{"compound": "CaWN3 (calcium tungsten nitride)", "space_group": "C2/m, monoclinic", "method": "r2SCAN meta-GGA", "unit-cell volume (Z = 4) [Å³]": 289.4}
{"compound": "intermetallic Ni3AuPb6", "space_group": "C2/m, monoclinic", "method": "r2SCAN meta-GGA", "unit-cell volume (20 atoms) [Å³]": 450.9, "volume per atom [Å³]": 22.55}
{"compound": "Sc2HfP2 (scandium hafnium phosphide)", "space_group": "P4/mbm, tetragonal", "method": "r2SCAN meta-GGA", "unit-cell volume (Z = 2) [Å³]": 178.2}
{"compound": "LiCu3S2 (lithium copper sulfide)", "space_group": "Ibam, orthorhombic", "method": "r2SCANh", "unit-cell volume (24 atoms) [Å³]": 430.1}